Computed values

When monoclinic Na3LiZnTeO6 (C2) is calculated with r²SCAN shifted to the HSE06 gap, the photon energy at which the direct absorption coefficient reaches 1 μm⁻¹ is 5.14 eV, the calculated absorption edge offset above Eg is 0.84 eV, the photon energy at which the direct absorption coefficient reaches 10 μm⁻¹ is 5.52 eV, the linear absorption coefficient (direct transitions, 589 nm) is 0.00 per μm and the ideal PCE at 0.5 μm absorber thickness (direct transitions only) is 0.0 %.

When cubic NbCrRuZn (F-43m) is calculated with r²SCAN, the interband contribution to ε2 at 3 eV is 36 and the interband contribution to ε2 at 5 eV is 8.4.

When CoAl(110)/SrF2(110) is calculated with r²SCAN+rVV10 (remark: this method failed a lab check: a work of adhesion's change between two substrates), the work of separation (WoS) is 0.54 J m⁻², the adhesion work (no more than twice the surface energy of the metal) is 0.54 J m⁻² and the contact angle is 143 deg.

We ran r²SCAN + SOC on holes in MgTiN2 (Pnma) (remark: The undoped crystal's own electrons and holes change the coefficient by 10 μV/K or more up to 10¹⁸ per cm³ at 900 K, and the second set's often at heavier doping and lower temperature too. Those values hang on the gap, and on giving electrons and holes the same relaxation time. r2SCAN usually makes a gap too narrow. HSE06 gives these bands a gap of 1.65 eV) and found that its S (300 K, doping 1e+18 cm⁻³) is 400 uV/K, its S (300 K, doping 1e+19 cm⁻³) is 210 uV/K and its S (300 K, doping 1e+20 cm⁻³) is 68 uV/K.

When V_W in monoclinic RbLaW2O8 (C2/m) (site 4i at 0.3 0 0.07) is calculated with r²SCAN with HSE06 band edges, the unpaired electron count at charge +3 is 1, the unpaired electron count at charge +1 is 3, the unpaired electron count at charge 0 is 0.00, the unpaired electron count at charge -1 is 1 and the unpaired electron count at charge -3 is 1.

We ran HSE06 + SOC on holes in SrBiO3 (C2/m) and found that its S (900 K, doping 1e+18 cm⁻³) is 536 uV/K, its S (900 K, doping 1e+19 cm⁻³) is 531 uV/K, its S (900 K, doping 1e+20 cm⁻³) is 336 uV/K and its S (900 K, doping 1e+21 cm⁻³) is 141 uV/K.

When tetragonal Ti3InGa2 (P4/mmm) is calculated with r²SCAN, the shear modulus G is 72.7 GPa, the modulus of elasticity in tension is 181 GPa, the ν is 0.25, the density is 6.63 g/cm^3, the bulk modulus B is 119 GPa and the universal elastic anisotropy (AU) is 0.40.

When tetragonal Y5AuGa4 (P4/mmm) is calculated with r²SCAN, the Y 4d electron count per atom (filled states) is 2.1, the yttrium 4d band centre (filled states only, Fermi level at zero) is -2.43 eV, the Au 5d electron count per atom (filled states) is 9.6, the gold 5d band centre (filled states only, Fermi level at zero) is -5.11 eV, the Ga 4s electron count per atom (filled states) is 1.2 and the gallium 4s band centre (filled states only, Fermi level at zero) is -6.53 eV.

When F_O in tetragonal BaAg2O2 (I4_1/amd) is calculated with HSE, the E(+/0) - E_VBM is 2.15 eV, the donor ionization energy (+/0) is 0.91 eV, the acceptor ionization energy (0/−) is 2.18 eV and the E_CBM - E(0/−) is 0.88 eV.

We ran r²SCAN with HSE06's shift on a-Se-Ge-Si (35 at.% Ge and 26 at.% Si, balance Se) (remark: a learned potential made the glass) and found that its index of refraction at 1550 nm is 3.443.

When a-Se-As-Sb-Te (27 at.% As, 12 at.% Sb and 9.8 at.% Te, balance Se) is calculated with r²SCAN+D3 (remark: a learned potential made the glass), the energy of formation is -0.052 eV per atom.

We ran r²SCAN with HSE06 band edges on crystalline NbN on amorphous Al2O3 with 4.5 O/nm² between them (remark: a learned potential made the glass; doubtful) and found that its p-type barrier height is 3.028 eV.

When monoclinic Mg2Pb3GeSn2Te8 (C2/m) is calculated with GGA-PBEsol, the heat of formation is -0.39 eV per atom.

When orthorhombic PuSeI (Pmmn) is calculated with r²SCAN+rVV10, the formation energy relative to the convex hull is 41 meV/atom, the cohesive energy Ec is 4.28 eV per atom, the density is 6.72 g/cm^3 and the ΔEf with SOC is -1.620 eV per atom.

When KH2C10O8S4 (P-1) is calculated with r²SCAN, the density is 2.00 g/cm^3.

We ran r²SCAN+rVV10 on monoclinic BaBiSb (P2_1/m) and found that its EFG Vzz (Ba) is 3.30 ×10²¹ V/m², its barium electric field gradient (EFG) asymmetry parameter is 0.09, its magnitude of CQ(Ba) is 18.8 MHz, its highest-frequency Ba NQR line is 9.42 MHz, its EFG Vzz (Bi) is -90.2 ×10²¹ V/m² and its bismuth electric field gradient (EFG) asymmetry parameter is 0.22.

We ran r²SCAN on Hf6IrTe2 (P-62m) and found that its shear modulus G is 64.1 GPa, its modulus of elasticity in tension is 166 GPa, its ν is 0.30, its density is 13.3 g/cm^3, its bulk modulus B is 136 GPa and its universal elastic anisotropy (AU) is 0.15.

When rhombohedral Sc4RhCu2Al (R-3m) is calculated with r²SCAN, the interband contribution to ε2 at 3 eV is 11 and the interband contribution to ε2 at 5 eV is 11.

We ran r²SCAN+rVV10 on trigonal Hf2TaSnS8 (P3m1) and found that its second-order elastic constant C33 is 36.86 GPa, its second-order elastic constant C44 is 10.87 GPa and its νH is 0.225.

We ran r²SCAN+U on the Co 2p3/2 core level of Ba2BiCoO6 (I4/mmm) and found that its EB measured from E_VBM is 782.14 eV.

We ran r²SCAN with HSE06 band edges on Ba vacancy in BaP8 (P-1) (remark: further charges may be stable) and found that its unpaired electron count at charge -1 is 1 and its unpaired electron count at charge -2 is 0.00.

When orthorhombic Ba2YInSe5 (Cmc2_1) is calculated with HSE, the optical permittivity ε_opt is 5.90, the RI is 2.43, the birefringence δ is 0.083, the below-gap reflectance is 0.174 and the optical polarizability is 39.6 Å³ per formula unit.

We ran HSE on T′-La2PdO4 (I4/mmm) and found that its calculated electronic band gap is 0.57 eV.

We ran GW (G₀W₀@r²SCAN) on Ba3TiSn2O9 (P-3m1) and found that its calculated electronic band gap is 4.68 eV.

We ran r²SCAN+rVV10 on orthorhombic HgS (Fddd) and found that its Hg 5d electron count per atom (filled states) is 9.9, its Hg 5d-band center vs. VBM (occupied states) is -6.83 eV, its S 3p electron count per atom (filled states) is 5.0 and its S 3p-band center vs. VBM (occupied states) is -2.72 eV.

We ran r²SCAN on Ta2W3 (P4/mmm) and found that its heat of formation is -0.10 eV per atom.

When orthorhombic FeCo3Ni (Pmm2) is calculated with r²SCAN (remark: not the ground state), the DOS within ~0.4 eV of EF is 1.043 states/eV per atom, the spin polarisation near the Fermi level is 2.67 % and the maximum site-projected spin moment is 2.771 Bohr magnetons.

We ran PET-MAD-S 1.6 (machine-learned potential) on AlB2-type TaB2 (P6/mmm) (+2.4% uniaxial strain along [11-20]) and found that its E_strained − E_unstrained is 6.688 meV/atom and its σ (uniaxial, tension positive) is 9.733 GPa.

When hexagonal TmAl3C3 (P6_3/mmc) is calculated with HSE (remark: without LO-TO splitting), the top zone-centre optical mode is 859 1/cm.

When the (001) surface of Sr2CaMg (P4mm) (ending in Sr over Ca) is calculated with r²SCAN, the electron work function is 2.63 eV.

When triclinic NaMo3Tc3Te3Se5 (P1) is calculated with r²SCAN+rVV10, the density is 6.89 g/cm^3, the decomposition energy (negative if stable) is -23 meV/atom and the cohesive energy Ec is 4.63 eV per atom.

When orthorhombic MnSiPO (Pmc2_1) is calculated with r²SCAN, the formation energy relative to the convex hull is 342 meV/atom, the cohesive energy Ec is 4.60 eV per atom and the density is 3.29 g/cm^3.